DFT results

formula; space group; method; S_vib(50 K) [J/(mol K)]; S_vib(100 K) [J/(mol K)]; S_vib(200 K) [J/(mol K)]; S_vib(298 K) [J/(mol K)]; S_vib(600 K) [J/(mol K)]; S_vib(1000 K) [J/(mol K)]
Sn5Se7; C2/m; r2SCAN+rVV10; 95; 229; 412; 526; 732; 884
Sr2Ag(PO4)2; C2/m, #12; r2SCAN; 25; 82; 186; 269; 451; 604